Calculated properties

WNi7 (Fm-3m)
functional: EAM (force field)
unit-cell volume: 365.8 Å³
number of atoms in the cell: 32

hexagonal GST147 (P-3m1)
functional: r²SCAN+D4
unit cell volume: 382.7 Å³
number of atoms in the cell: 12

TiMn2Se6 (P-3m1)
functional: rev-vdW-DF2
cell volume (Z = 1): 183.6 Å³
volume per atom: 20.40 Å³

Ba2Ag (P-3m1)
functional: GGA-PBEsol
unit cell volume (Z = 1): 146.0 Å³
volume per atom: 48.65 Å³

Ti4WRu3 (I4/mmm)
functional: SevenNet-l3i5 (machine-learned potential)
cell volume: 238.9 Å³
number of formula units Z: 2

SrHfO3 (P4/mbm)
functional: WC
unit cell volume: 135.8 Å³
number of formula units Z: 2

La2Ag4AlGa (R-3m)
functional: PET-MAD-S 1.6 (machine-learned potential)
volume of the unit cell (hexagonal axes): 526.8 Å³
number of formula units Z: 3

Si3B4O12 (P1)
functional: r²SCAN+rVV10
unit-cell volume (Z = 1): 231.4 Å³

Be2ZnCd3Te6 (P1)
functional: GGA-PBEsol
cell volume V: 343.0 Å³
number of formula units Z: 1
volume per atom: 28.58 Å³

ordered Mg0.5Cd0.5Si0.5Ge0.5O3 (R3)
functional: GGA-PBE
unit-cell volume (hexagonal axes): 311.5 Å³
number of atoms in the cell: 30

In4YSc3N8 (P3m1)
functional: MACE-MPA-0 (machine-learned potential)
volume of the conventional unit cell (Z = 1): 250.4 Å³

zinc-blende manganese mononitride
functional: DFT-LDA
unit cell volume (8 atoms): 72.26 Å³

anti-CdCl2-type dicesium oxide (R-3m)
functional: r²SCAN
unit cell volume (hexagonal axes): 307.9 Å³
number of atoms in the cell: 9
volume per atom: 34.21 Å³

K2NbBiO6 (Fm-3m)
functional: GGA-PBEsol
cell volume V: 542.2 Å³
number of formula units Z: 4
volume per atom: 13.56 Å³

CaMn2Fe14O24 (Cm)
functional: r²SCAN+U
conventional cell volume (Z = 2): 930.7 Å³

Cs2LiSb (Cmcm)
functional: PET-MAD-S 1.6 (machine-learned potential)
cell volume (16 atoms): 696.1 Å³

delafossite copper(I) ferrite
functional: r²SCAN+U
volume of the unit cell (hexagonal axes): 137.0 Å³
number of atoms in the cell: 12

Ti2GeAs3 (P-4m2)
functional: GGA-PBEsol
volume of the conventional unit cell: 97.70 Å³
number of atoms in the cell: 6

MgLaCuZn (F-43m)
functional: WC
conventional cell volume (16 atoms): 326.0 Å³

TaNb (R-3m)
functional: HSE
conventional cell volume (hexagonal axes): 331.4 Å³
number of formula units Z: 9
volume per atom: 18.41 Å³

ordered Al0.75Ga0.25As (P-43m)
functional: PET-MAD-S 1.6 (machine-learned potential)
volume of the conventional unit cell: 183.2 Å³
number of atoms in the cell: 8
volume per atom: 22.90 Å³

MgCd2AsClI2 (Pm)
functional: DFT-LDA
conventional cell volume: 222.6 Å³
number of formula units Z: 1

CsHg2GaTe4 (I222)
functional: PBEsol+D3(BJ)
remark: doubtful: it relaxed to a cell whose proportions differ from the given one's by over 8%
cell volume V: 532.5 Å³
number of formula units Z: 2
volume per atom: 33.28 Å³

ordered Zn0.5Cd0.5SnAs2 (P1)
functional: r²SCAN
unit cell volume (24 atoms): 642.8 Å³
volume per atom: 26.78 Å³